At the r2SCAN meta-GGA level, Ir3 O11 Sm3 (Pn-3, no. 201) shows a unit-cell volume (Z = 4) of 816.7 Å³. At the GGA-PBEsol level, MgZrO3 (P4mm) shows a conventional cell volume (5 atoms) of 69.50 Å³ and a volume per atom of 13.90 Å³. According to r2SCAN meta-GGA, As1 Ga3 Hg3 Sb2 Te3 (Cm, no. 8) has a cell volume V (Z = 2) of 737.4 Å³. According to HSE06 hybrid DFT, TiNF (Pbcm) has a unit-cell volume (Z = 4) of 124.8 Å³. At the r2SCAN+U+rVV10 level, Co1 F7 In1 (C2/c, no. 15) shows a volume of the unit cell (Z = 4) of 479.5 Å³. At the r2SCAN meta-GGA level, N1 Nd1 O1 Sr1 (P4/nmm, no. 129) shows a unit cell volume (8 atoms) of 137.9 Å³. According to MACE-MPA-0 (machine-learned potential), Fe4 Li1 Mg1 O8 (F-43m, no. 216) (remark: not the ground state) has a unit-cell volume (56 atoms) of 630.9 Å³. According to GGA-PBEsol, Ge1 Hf1 Si2 Ti1 V1 (Pmmn, no. 59) has a cell volume V of 179.5 Å³ and a number of atoms in the cell of 12. According to r2SCAN meta-GGA, Ca1 Ge2 Pd3 (P6/mmm, no. 191) has a unit cell volume (Z = 1) of 108.5 Å³. At the r2SCAN+rVV10 level, Al5 Pt2 Ti1 (I4/mmm, no. 139) shows a cell volume of 240.6 Å³, a number of formula units Z of 2 and a volume per atom of 15.04 Å³. According to GGA-PBEsol, Ta7Mo (R-3m) has a unit cell volume (hexagonal axes) of 415.7 Å³ and a number of atoms in the cell of 24. According to r2SCAN+rVV10, Br4 Cl1 K5 (I4/m, no. 87) has a unit cell volume of 680.8 Å³, a number of atoms in the cell of 20 and a volume per atom of 34.04 Å³.